Pb2O3 (Cmcm); r2SCAN+rVV10; first-neighbor distance r(Pb–O) 2.20 angstrom
Sr3Ni2O5 (Immm); r2SCAN+U; phonon cutoff frequency 686 cm^-1; frequency of the highest longitudinal optical (LO) mode at the Γ point 670 cm^-1; phonon band center 286 cm^-1; Debye temp. (from avg. phonon frequency) 548 K; largest gap in the vibrational density of states (VDOS) 11 cm^-1; zero-point energy 53.1 meV per atom